Computed values

When SrZnSb (space group C2/m) is calculated with r2SCAN, the orientationally averaged effective hole mass (harmonic average) is 0.375 m_e.
When Rb2Hg3Ti2S8 (space group P-1) is calculated with PBEsol, the orientationally averaged effective hole mass (harmonic average) is 2.738 m_e, the GH is 5.91 GPa, the E_Hill is 15.94 GPa, the Poisson's ratio (Hill) is 0.349 and the polycrystalline longitudinal sound velocity is 2.322 km/s.
We ran GLLB-SC on SrCa2PbTe3Se (space group Pm) (remark: doubtful) and found that its orientationally averaged effective hole mass (harmonic average) is 0.702 m_e.
We ran WC on ordered K0.2Na0.8I (space group Immm) and found that its orientationally averaged effective hole mass (harmonic average) is 0.858 m_e.
When CTe2 (space group Pa-3) is calculated with rVV10, the orientationally averaged effective hole mass (harmonic average) is 0.594 m_e, the GH is 3.34 GPa, the E_Hill is 9.06 GPa, the elastic stiffness constant C11 is 14.35 GPa and the elastic stiffness constant C12 is 8.66 GPa.
When LiLa2FeO6 (space group R-3) (-3% equibiaxial strain in (11-20), other strain components zero) is calculated with PBEsol (remark: not the ground state; doubtful), the orientationally averaged effective hole mass (harmonic average) is 1.052 m_e.
When lithium niobite (LiNbO2) (-1.5% uniaxial strain parallel to [1-100]) is calculated with mTASK, the orientationally averaged effective hole mass (harmonic average) is 0.667 m_e.
When C9H11ClN2O (space group P-1) (at a pressure of 2 GPa) is calculated with HSE06+D3 (remark: doubtful), the orientationally averaged effective hole mass (harmonic average) is 1.587 m_e.